Computed values

crystal & space group & system & theory & result \\
\hline
Ca$_3$Co$_2$Al$_4$Si$_7$ & #164 & - & r²SCAN & theoretical band gap 0.00 eV \\
antiperovskite K$_3$OI & - & at 4 GPa & PBEsol & effective mass of electrons 0.31 mₑ \\
BaSnV$_2$O$_8$ & #12 & - & HSE06 & theoretical smallest direct gap 5.12 eV \\
L12 TaCo$_3$ & - & -1% uniaxial strain along [001] & PBEsol & near-Fermi-level density of states (DOS, window half-width ≈ 0.2 eV) 0.967 states/eV per atom; average electron speed at the Fermi level 2.562 10⁵ m/s; directionally averaged bare plasma frequency 4.415 eV; intraband plasma energy for polarisation parallel to the basal plane 4.426 eV; unscreened plasma frequency along c 4.396 eV; directionally averaged resistivity–mean free path product 9.416 10⁻¹⁶ Ω m² \\